DFT results

Crystal  Theory  Computed band gap of ZrSSe [eV]  Computed band gap of SnS [eV]
vertical SnS/ZrSSe heterostructure of monolayers  HSE06 with r2SCAN's spin-orbit shift  1.38  2.13